Simulation summary

LuWC<sub>2</sub> (space group R-3m, rhombohedral) was studied in time-dependent r2SCAN, where its main EELS peak energy (TDDFT) equals 23.0 eV.